Calculated properties

According to DFT-r2SCAN, Cu2InAlS4 (space group I-42m) (at 600 K) has a lattice thermal conductivity within one 100 nm grain (a) of 1.7 W/(m K), a lattice thermal conductivity within one 100 nm grain (b) of 1.7 W/(m K) and a lattice thermal conductivity within one 100 nm grain (c) of 1.4 W/(m K). According to r2SCAN+rVV10, Ba2SrS3 (space group P-3m1) (at 300 K) has a lattice thermal conductivity within one 100 nm grain (a) of 3.0 W/(m K), a lattice thermal conductivity within one 100 nm grain (b) of 3.0 W/(m K) and a lattice thermal conductivity within one 100 nm grain (c) of 2.6 W/(m K). According to DFT-r2SCAN, RbLuO2 (space group R-3m) (at 600 K) has a lattice thermal conductivity within one 100 nm grain (a) of 4.1 W/(m K), a lattice thermal conductivity within one 100 nm grain (b) of 4.1 W/(m K) and a lattice thermal conductivity within one 100 nm grain (c) of 1.9 W/(m K). At the DFT-r2SCAN level, YSiBO5 (space group P31) (at 600 K) shows a lattice thermal conductivity within one 100 nm grain (a) of 1.8 W/(m K), a lattice thermal conductivity within one 100 nm grain (b) of 1.8 W/(m K) and a lattice thermal conductivity within one 100 nm grain (c) of 3.0 W/(m K). According to DFT-r2SCAN, LuGaO3 (space group P63cm) (at 600 K) has a lattice thermal conductivity within one 100 nm grain (a) of 4.2 W/(m K), a lattice thermal conductivity within one 100 nm grain (b) of 4.2 W/(m K) and a lattice thermal conductivity within one 100 nm grain (c) of 4.5 W/(m K). At the r2SCAN+rVV10 level, MgTe (space group Pmmn) (at 300 K) shows a lattice thermal conductivity within one 100 nm grain (a) of 3.1 W/(m K), a lattice thermal conductivity within one 100 nm grain (b) of 1.6 W/(m K) and a lattice thermal conductivity within one 100 nm grain (c) of 0.70 W/(m K). At the DFT-r2SCAN level, CuMg5O6 (space group C2/m) (at 600 K) shows a lattice thermal conductivity within one 100 nm grain (a) of 4.7 W/(m K), a lattice thermal conductivity within one 100 nm grain (b) of 5.2 W/(m K) and a lattice thermal conductivity within one 100 nm grain (c) of 4.6 W/(m K). At the DFT-r2SCAN level, InGeSbO6 (space group P42nm) (at 300 K) shows a lattice thermal conductivity within one 100 nm grain (a) of 11 W/(m K), a lattice thermal conductivity within one 100 nm grain (b) of 11 W/(m K) and a lattice thermal conductivity within one 100 nm grain (c) of 10 W/(m K).